{"formula": "NaIn₃P₂Te₂", "sg": "P4̄m2", "case": "using the AgIn₃P₂Te₂ cell parameters", "xc": "r2SCAN", "remark": "without LO-TO splitting", "highest-frequency Γ mode without LO–TO splitting [cm-1]": 324}
{"formula": "AgZn₂GaSe₄", "sg": "I4̄2m", "case": "uniaxially strained by +2.4% along [110], zero transverse strain", "xc": "PET-OMat-S+D3(BJ) (machine-learned potential)", "remark": "without LO-TO splitting", "highest-frequency Γ mode without LO–TO splitting [cm-1]": 239}
{"formula": "HfTiOS", "sg": "P3̄m1", "xc": "MACE-MPA-0 (machine-learned potential)", "remark": "without LO-TO splitting", "highest-frequency Γ mode without LO–TO splitting [cm-1]": 380}
{"formula": "Ta₂V₃Si", "sg": "P6₃/mmc", "xc": "r2SCAN", "remark": "without LO-TO splitting", "highest-frequency Γ mode without LO–TO splitting [cm-1]": 439}
{"formula": "Sr₂AuZn", "sg": "R3m", "xc": "r2SCAN", "remark": "without LO-TO splitting", "highest-frequency Γ mode without LO–TO splitting [cm-1]": 164}
{"formula": "ordered Zn₀.₅Cd₀.₅O", "sg": "P4/mmm", "case": "+1.2% [001] uniaxial strain", "xc": "MACE-MPA-0 (machine-learned potential)", "remark": "without LO-TO splitting", "highest-frequency Γ mode without LO–TO splitting [cm-1]": 429}
{"formula": "Ga₂MoWO₈F₂", "sg": "P4̄m2", "case": "-1.6% [100] uniaxial strain", "xc": "PBEsol", "remark": "without LO-TO splitting", "highest-frequency Γ mode without LO–TO splitting [cm-1]": 1015}
{"formula": "Ce₃AlN", "sg": "Pm3̄m", "xc": "PBEsol", "remark": "without LO-TO splitting", "highest-frequency Γ mode without LO–TO splitting [cm-1]": 404}